DFT results

## Mg2BN2Cl in R-3m
DFT-r2SCAN results
volume of the conventional unit cell (hexagonal axes, 18 atoms): 241.7 Å³

## Rb₂CO₃ in P2₁/c
r2SCAN+rVV10 results
volume of the conventional unit cell (Z = 4): 413.0 Å³

## Sn₂CuCo₉ in P3̄m1
MACE-MPA-0 (machine-learned potential) results
volume of the conventional unit cell: 149.5 Å³
number of formula units Z: 1
volume per atom: 12.45 Å³

## Sn₆S₅Se in P3̄m1
r2SCAN+SOC results
volume of the conventional unit cell: 298.4 Å³
number of formula units Z: 1
volume per atom: 24.87 Å³

## OsRb₂O₂F₄ in C2/m
DFT-r2SCAN results
volume of the conventional unit cell: 294.8 Å³
number of atoms in the cell: 18
volume per atom: 16.38 Å³

## Au₂Zr in I4/mmm
OFR2 results
volume of the conventional unit cell: 110.2 Å³
number of formula units Z: 2
volume per atom: 18.36 Å³

## Mn₃K₄F₁₂ in I4₁/amd
r2SCAN+U results
volume of the conventional unit cell (Z = 4): 1138 Å³

## WHfCN in P3m1
DFT-r2SCAN results
volume of the conventional unit cell (4 atoms): 44.73 Å³

## V3In in P63/mmc
DFT-PBEsol results
volume of the conventional unit cell: 121.0 Å³
number of atoms in the cell: 8

## MnTaP in Pnma
DFT-r2SCAN results
volume of the conventional unit cell (12 atoms): 158.9 Å³

## CsDy(SO4)2 in P-3
DFT-r2SCAN results
volume of the conventional unit cell (Z = 1): 214.3 Å³
volume per atom: 17.86 Å³

## Al₂In₅P₄As₃ in R3m
PET-OMAD-S (machine-learned potential) results
volume of the conventional unit cell (hexagonal axes): 1052 Å³
number of atoms in the cell: 42

## ScMg5Au4 in P4/m
DFT-r2SCAN results
volume of the conventional unit cell: 186.0 Å³
number of atoms in the cell: 10

## BiLi₃F₆ in Pmn2₁
DFT-r2SCAN results
volume of the conventional unit cell: 221.2 Å³
number of formula units Z: 2
volume per atom: 11.06 Å³

## Ga₂BN₂P in Imm2
PET-OMat-S (machine-learned potential) results
volume of the conventional unit cell (Z = 2): 142.4 Å³
volume per atom: 11.87 Å³

## SrLi₂O₂ in P3̄m1
PBEsol+D3 results
volume of the conventional unit cell: 58.38 Å³
number of formula units Z: 1

## SnAg₂Pd₃ in Cmmm
DFT-PBEsol results
volume of the conventional unit cell (12 atoms): 192.7 Å³

## Cr₃O₄ in P1̄
r2SCAN+U results
volume of the conventional unit cell: 76.30 Å³
number of formula units Z: 1

## LaNiSn2 in Cmcm
DFT-r2SCAN results
volume of the conventional unit cell (Z = 4): 377.0 Å³

## AlGaN₂ in Pca2₁
DFT-r2SCAN results
volume of the conventional unit cell (16 atoms): 174.4 Å³

## Hg₃CdS₄ in Pc
DFT-PBEsol results
volume of the conventional unit cell: 405.6 Å³
number of formula units Z: 2
volume per atom: 25.35 Å³

## Pb₂CaBa₃O₈ in P3̄m1
MACE-MPA-0 (machine-learned potential) results
volume of the conventional unit cell: 269.9 Å³
number of atoms in the cell: 14

## Mg₂STe in R3̄m
DFT-HSE06 results
volume of the conventional unit cell (hexagonal axes): 519.4 Å³
number of formula units Z: 6
volume per atom: 21.64 Å³

## HgO in P6₃mc
DFT-PBE results
volume of the conventional unit cell (4 atoms): 74.37 Å³
volume per atom: 18.59 Å³